First-principles data

| crystal | symmetry | method | remark | cell volume (8 atoms) [Å³] |
|---|---|---|---|---|
| NiUSb$_{2}$ | #129 | LDA | not the ground state | 160.8 |